First-principles data

crystal, space group, case, theory, remark, result
tetragonal Zn₄SbTe₂I, I4̄2m, "temperature: 900, bands: hse06, carriers: electrons, doping: 19", "strained cells' levels (r2SCAN, without spin-orbit coupling)", -, deformation potential constant E1 for electrons 6.3 eV
Ca2Bi2O7, Imma, "neutral Bi vacancy, site 4d at 0.25 0.25 0.75, Bi-rich", r2SCAN, "Another defect let the crystal relax to a form that is 4 meV per atom lower, so the crystal is unstable at 0 K", defect formation energy without geometry optimisation 11.55 eV
rhombohedral CrSb₃(PO₄)₆, R3, temperature: 300 K, r2SCAN+U, -, third-order force as a percentage of the second-order force for classical thermal displacements 13; four-phonon scattering as a percentage of all scattering of heat-carrying phonons 26; coherence contribution to lattice thermal conductivity in percent 28
LaHBrI, P-3m1, -, G0W0+BSE, doubtful, binding energy of the lowest zero-momentum exciton 0.488 eV; refractive index at λ = 589 nm from the Bethe–Salpeter equation 2.178
triclinic NbS₂BrCl, P1̄, -, HSE06, -, calculated minimum direct band gap 2.43 eV
monoclinic Cd₂ZnTe₃, Cc, -, r2SCAN's bands fitted to HSE06's (with spin-orbit coupling), -, Eg of the adopted band structure in HSE06 with spin-orbit interaction 1.47 eV
monoclinic LuY₃O₆, C2, temperature: 600 K, r2SCAN, -, ω at 50% κph accumulation 54 cm⁻¹; ω at 90% κph accumulation 97 cm⁻¹
rhombohedral Na₇TaO₆, R3, -, HSE06+BSE, -, binding energy of the lowest zero-momentum exciton 0.925 eV; excitation energy of the lowest-lying bright excitonic state 3.714 eV; refractive index at λ = 589 nm from the Bethe–Salpeter equation 1.923